First-principles data

Compound & Symmetry & Theory & Result \\
\hline
Ga7Mg12Ca2 & P-3, no. 147 & r²SCAN & Mg–Ga nearest-neighbor distance 2.76 Å; Ca–Ga nearest-neighbor distance 3.20 Å \\
Li4Al3Ge3Nb5O25 & P1, no. 1 & r²SCAN & K_0 173 GPa \\
SnNiPd & P4/nmm, no. 129 & HISS & minimum optical phonon frequency ω_min at the Γ point (imaginary modes negative) 62.88 cm⁻¹ \\
Au2Ti3C2 & R-3m, no. 166 & GGA-PBEsol & shear modulus 85 GPa; elastic modulus 222 GPa \\